First-principles data

Within PBEsol+DMFT, alpha-Sr2VO4 [I4/mmm] ((100) in-plane biaxial strain of -0.5%) is found to have an electronic specific heat coefficient Cel/T of 34.503 mJ/(mol K²).